crystal  symmetry  case  theory  remark  result  experiment
amorphous AlN  -  F on N's site, mean over sites, Fermi level at the valence band's top, against F2 molecules and N2 molecules  r2SCAN  the same calculation in HSE06 failed its lab check in oxides; a learned potential made the glass  ΔEf (charge state +2) -4.33 eV; ΔEf (charge state +1) -2.50 eV; ΔEf (charge state 0) -0.83 eV  -
Al2Ca2SiO7  P21, No. 4  -  r2SCAN  -  theoretical band gap 5.11 eV  Al2Ca2SiO7 (tetragonal, P-421m): optical gap = 5.74 eV (powder, host absorption edge, undoped, diffuse reflectance)
GdGaO3  Pnma  (100) surface, ending in 2 O over Gd, from the bulk band edges  r2SCAN  -  surface electron affinity (EA) 2.31 eV  -
SnV2Nb  Ama2, No. 40  -  r2SCAN  -  magnetisation μ0M 0.18 T; spin polarization at EF -28 %  -